crystal; symmetry; case; method; ΔEf [eV/atom]
La2AgGa; P4/mmm; -; r²SCAN; -0.46
rhombohedral CaMg₂Au₂Zn₂; #166; -; r²SCAN; -0.49
trigonal BaCd₂O₃; #164; -; r²SCAN; -1.67
Y3AlGeO8; Cm; -; GGA-PBEsol; -2.87
orthorhombic Nb₃Si; #59; -; GGA-PBEsol; -0.25
tetragonal Li₈OS₃; #139; -; r²SCAN; -1.55
Lu0.5Tb0.5VO4; I41/amd; random alloy; r²SCAN; -3.28
Ta3Ru; Fm-3m; -; PET-MAD-S 1.6 (machine-learned potential); -0.19
melilite-type Sr₂CoGe₂O₇; -; -; r2SCAN+U; -2.39
Sr5Au2O8; I4/mmm; -; r2SCANh; -2.18
hexagonal TiNb₂; #194; -; DFT-LDA; 0.13
GaAl4N5; Immm; -; PET-OMat-S (machine-learned potential); -1.02